Computed values

At the r²SCAN+rVV10 level, Ba6SrBi3F8 (P4/mmm) shows a width of the clear window above the lowest plasmon of 1.39 eV, a width of the hyperbolic range of photon energy of 1.78 eV, a chroma C* of 52, a lightness L* of 50, a redness a* of 47 and a yellowness b* of 22.
At the DFT (r2SCAN) level, CsMn(CN)₃ (Fm3̄m) shows a width of the clear window above the lowest plasmon of 2.59 eV, a chroma C* of 12, a lightness L* of 32.5, a redness a* of -3, a yellowness b* of -11 and a least plasma energy over polarisations of 1.58 eV.
According to DFT (r2SCAN), La₃Ta₂N₆ (I4/mmm) has a width of the clear window above the lowest plasmon of 0.99 eV, a width of the hyperbolic range of photon energy of 0.77 eV, a chroma C* of 7, a lightness L* of 59.3, a redness a* of -7 and a yellowness b* of -1.